{"compound": "CuCm2(SO4)2(TeO3)2", "space_group": "P-1", "method": "r²SCAN+U", "Bader partial charge averaged over Cu sites [e]": 1.27, "mean net Bader charge per curium atom [e]": 2.27, "Bader partial charge averaged over Te sites [e]": 2.42, "Bader partial charge averaged over S sites [e]": 4.08, "Bader partial charge averaged over O sites [e]": -1.34}
{"compound": "Ba2GaSi", "space_group": "Amm2", "method": "r²SCAN", "Bader partial charge averaged over Ba sites [e]": 1.12, "Bader partial charge averaged over Ga sites [e]": -0.87, "Bader partial charge averaged over Si sites [e]": -1.37}
{"compound": "NiRh3B2", "space_group": "C2/m", "method": "r²SCAN", "Bader partial charge averaged over Ni sites [e]": 0.18, "Bader partial charge averaged over Rh sites [e]": -0.13, "Bader partial charge averaged over B sites [e]": 0.11}
{"compound": "LaAuGa4", "space_group": "P2_1/m", "method": "r²SCAN", "Bader partial charge averaged over La sites [e]": 1.42, "Bader partial charge averaged over Au sites [e]": -1.24, "Bader partial charge averaged over Ga sites [e]": -0.05}